Lu4Ba3O9 (space group R3, no. 146), H_i defect by HSE06 -> ε(+1/-1) − Ev 3.08 eV, Ec − ε(+1/-1) 2.02 eV
calcium wolframate (space group I41/a, no. 88), Nb_W defect by r²SCAN with HSE06 band edges (remark: further charges may be stable) -> ε(0/-1) − Ev 1.49 eV, Ec − ε(0/-1) 4.20 eV
Pt3Mg2O8 (space group C2/m, no. 12), V_O defect, 4i site at (0.1, 0, 0.36) by DD-RSH-CAM (remark: further charges may be stable) -> ε(0/-1) − Ev 2.70 eV, Ec − ε(0/-1) 1.43 eV, ε(-1/-2) − Ev 3.16 eV, Ec − ε(-1/-2) 0.97 eV
barium pentatitanate (space group P21/c, no. 14), F_O defect, Wyck. 4e, frac. coords [0.21, 0.57, 0.67] by HSE06 (remark: further charges may be stable) -> ε(+1/0) − Ev 3.69 eV, Ec − ε(+1/0) 0.68 eV
PtS2 (space group R-3m), interstitial Li by DD-RSH-CAM -> ε(+1/0) − Ev 1.33 eV, Ec − ε(+1/0) 0.39 eV
AlCdAgTe3 (space group Cm, no. 8), V_Te defect, crystallographic site 2a located at 0.5, 0, 0.26 by r²SCAN+rVV10 with HSE06 band edges -> ε(0/-1) − Ev 0.76 eV, Ec − ε(0/-1) 0.56 eV, ε(-1/-2) − Ev 1.21 eV, Ec − ε(-1/-2) 0.11 eV
CaSrSe2 (space group P4/nmm, no. 129), H_i defect by r²SCAN+rVV10 with HSE06 band edges -> ε(+1/-1) − Ev 1.62 eV, Ec − ε(+1/-1) 1.38 eV
sillimanite (Al2SiO5) (space group Pnma, no. 62), Co_Al defect, crystallographic site 4a located at 0, 0, 0 by r²SCAN with HSE06 band edges -> ε(+1/0) − Ev 1.24 eV, Ec − ε(+1/0) 5.83 eV, ε(0/-1) − Ev 3.44 eV, Ec − ε(0/-1) 3.63 eV
titanite-type TaAlCaO5, V_Ta defect by DD-RSH-CAM -> ε(-3/-5) − Ev 4.58 eV, Ec − ε(-3/-5) 2.69 eV
beta-gallium sesquioxide, Fe_Ga defect by r2SCAN -> ε(+1/0) − Ev 0.58 eV, ε(0/-1) − Ev 3.19 eV [experimental value: Ga2O3 (β, C2/m): defect level below the conduction band 0.8 eV (single crystal, for Fe, acceptor, Fe on Ga site, E2 electron trap, approximate)]
ZnBa2Sb2 (space group Ibam, no. 72), H_i defect by r²SCAN+rVV10 with HSE06 band edges -> ε(+1/-1) − Ev 0.29 eV, Ec − ε(+1/-1) 0.51 eV
α-quartz germanium(IV) oxide, V_O-V_O complex by r2SCAN -> ε(0/-1) − Ev 4.17 eV